First-principles data

Ba2 S2 Te2 Zr1 (I4/mmm), at a temperature of 600 K by r²SCAN+rVV10 -> median free path (heat carriers) 5.0 nm, median speed (heat carriers) 2.2 km/s, median lifetime (heat carriers) 3.2 ps
La2O2Te (I4/mmm) by r²SCAN with HSE06 band edges (remark: only lower bounds) -> p type limit above valence band -0.25 eV, n type limit below conduction band -0.76 eV
Cu1 Ni1 Pd1 Sn1 (F-43m) by DFT (r2SCAN) -> nearest neighbours (Ni–Cu) 2.65 Å, nearest neighbours (Ni–Sn) 2.65 Å, nearest neighbours (Pd–Cu) 2.65 Å
Mn2 Pt1 Sr1 Te6 (P1) by DFT (r2SCAN) -> volume 31.5 Å³ per atom